Crystal & Space group & Method & Formation energy [eV/atom] \\
\hline
SrCdBi2 & I4/mmm & r2SCAN+rVV10 & -0.6 \\